{"compound": "SeTeW", "space_group": "P63mc", "method": "r2SCAN+rVV10", "unit cell volume [Å³]": 137.9, "number of formula units Z": 2}
{"compound": "tetragonal SrC2", "space_group": "I4/mmm", "method": "PBE", "unit cell volume [Å³]": 115.4, "number of atoms in the cell": 6, "volume per atom [Å³]": 19.24}
{"compound": "AsMg2N3", "space_group": "Cmc21", "method": "r2SCAN", "unit cell volume (Z = 4) [Å³]": 287.2}
{"compound": "CaCeCuO4", "space_group": "Aem2", "method": "LDA", "unit cell volume (Z = 4) [Å³]": 333.9, "volume per atom [Å³]": 11.93}
{"compound": "cubic sodium tantalate", "method": "PBE", "unit cell volume (Z = 1) [Å³]": 63.06, "volume per atom [Å³]": 12.61}
{"compound": "BaGa2MgZn", "space_group": "F222", "method": "r2SCAN", "unit cell volume [Å³]": 1419, "number of formula units Z": 12}
{"compound": "AlAs6GaIn4", "space_group": "Cm", "method": "PET-MAD-S 1.6+D3(BJ) (machine-learned potential)", "unit cell volume [Å³]": 624.8, "number of formula units Z": 2}
{"compound": "BiFeO6Tl2", "space_group": "C2/c", "method": "r2SCAN+U", "unit cell volume [Å³]": 603.2, "number of atoms in the cell": 40}
{"compound": "Ir3Ni", "space_group": "Pmmm", "method": "PBEsol", "unit cell volume [Å³]": 52.91, "number of formula units Z": 1}
{"compound": "ClFO9Pb2Ti4", "space_group": "Cm", "method": "AM05+U", "unit cell volume (Z = 2) [Å³]": 472.7}
{"compound": "F6K2RbTl", "space_group": "P21/c", "method": "r2SCAN", "unit cell volume [Å³]": 385.8, "number of formula units Z": 2, "volume per atom [Å³]": 19.29}
{"compound": "F8SnY2", "space_group": "C2/m", "method": "r2SCAN", "unit cell volume [Å³]": 286.2, "number of atoms in the cell": 22, "volume per atom [Å³]": 13.01}
{"compound": "BrCl3Fr6H2", "space_group": "Cm", "method": "PET-MAD-S 1.6+D3(BJ) (machine-learned potential)", "unit cell volume [Å³]": 947.8, "number of formula units Z": 2}
{"compound": "rhodium(III) sulfide (Rh2S3)", "space_group": "Pbcn", "method": "vdW-DF3-opt2", "unit cell volume [Å³]": 314.0, "number of formula units Z": 4, "volume per atom [Å³]": 15.70}
{"compound": "V2CrMo2", "space_group": "I4mm", "method": "MACE-MPA-0 (machine-learned potential)", "unit cell volume (Z = 2) [Å³]": 140.3, "volume per atom [Å³]": 14.03}
{"compound": "Np3O12PaTl4", "space_group": "R-3", "method": "r2SCAN+U", "unit cell volume (hexagonal axes, 60 atoms) [Å³]": 989.4}
{"compound": "tetragonal silver gallium sulfide", "method": "PET-OMAD-S (machine-learned potential)", "unit cell volume (Z = 4) [Å³]": 335.4}
{"compound": "B4Mo3Ni2V", "space_group": "Amm2", "method": "r2SCAN", "unit cell volume (Z = 2) [Å³]": 200.6, "volume per atom [Å³]": 10.03}
{"compound": "lead hafnate (PbHfO3)", "space_group": "P21/m", "method": "r2SCAN", "unit cell volume [Å³]": 148.8, "number of atoms in the cell": 10, "volume per atom [Å³]": 14.88}
{"compound": "Ba2GaInPd6", "space_group": "R-3", "method": "r2SCAN", "unit cell volume (hexagonal axes) [Å³]": 671.7, "number of formula units Z": 3}
{"compound": "AuGaTe2", "space_group": "P1", "method": "rev-vdW-DF2", "unit cell volume [Å³]": 114.6, "number of formula units Z": 1}
{"compound": "Ta2Mo2SeTe7", "space_group": "P3m1", "method": "rev-vdW-DF2", "unit cell volume [Å³]": 306.2, "number of formula units Z": 1}
{"compound": "C6H8In2O4", "space_group": "P-1", "method": "r2SCAN+D3(BJ)", "unit cell volume (Z = 1) [Å³]": 211.0}
{"compound": "Cl6K2RbTi", "space_group": "R-3", "method": "PBEsol", "unit cell volume (hexagonal axes, Z = 3) [Å³]": 907.1, "volume per atom [Å³]": 30.24}